DFT results

DFT-r2SCAN predicts that trigonal CrHf2Sc6C8 in #162 has a unit cell volume (17 atoms) of 219.3 Å³.
DFT-r2SCAN predicts that Rb2RhCl2F4 in I4/mmm has a unit cell volume (18 atoms) of 373.9 Å³ and a volume per atom of 20.77 Å³.
DFT (LDA) predicts that α-PbO2-type SnO2 has a unit cell volume of 140.8 Å³ and a number of formula units Z of 4.
DFT-r2SCAN predicts that monoclinic BaSiS3 in #12 has a volume of the conventional unit cell of 508.8 Å³, a number of atoms in the cell of 20 and a volume per atom of 25.44 Å³.
DFT-PBE gives rhombohedral LiNO3 in #167 a unit cell volume (hexagonal axes, 30 atoms) of 301.2 Å³ and a volume per atom of 10.04 Å³.
MACE-MPA-0 (machine-learned potential) predicts that trigonal SnInPd3Ni in #156 has a unit cell volume of 98.76 Å³ and a number of formula units Z of 1.
HISS predicts that monoclinic ZnCu2Sr2 in #12 has a conventional cell volume of 259.2 Å³ and a number of atoms in the cell of 10.
r2SCAN+rVV10 gives tetragonal Th3Bi2La2O12 in #139 a cell volume V of 599.3 Å³, a number of formula units Z of 2 and a volume per atom of 15.77 Å³.
LAK gives rock-salt HfC in Fm-3m a unit cell volume (8 atoms) of 101.4 Å³ and a volume per atom of 12.67 Å³.
PET-MAD-S 1.6 (machine-learned potential) gives orthorhombic Ga3AlRb4Si2Ge2 in #44 a unit-cell volume (24 atoms) of 712.1 Å³.
DFT-PBEsol gives tetragonal Ir3Si2Al in #123 a unit cell volume of 79.54 Å³, a number of atoms in the cell of 6 and a volume per atom of 13.26 Å³.
DFT-r2SCAN gives LaPdGe in I41md a unit cell volume (Z = 4) of 277.9 Å³ and a volume per atom of 23.16 Å³.
r2SCAN+D4 predicts that monoclinic ThTe3 in #11 has a unit cell volume (8 atoms) of 289.4 Å³.
PET-MAD-S 1.6 (machine-learned potential) predicts that monoclinic PtCaAs2O8 in #12 has a volume of the conventional unit cell (Z = 2) of 312.0 Å³ and a volume per atom of 13.00 Å³.
OFR2 predicts that hexagonal Ni3Co in #194 has a cell volume (Z = 2) of 83.60 Å³.
r2SCAN+rVV10 gives cubic RhAuRb2F6 in #225 a unit cell volume (40 atoms) of 656.4 Å³ and a volume per atom of 16.41 Å³.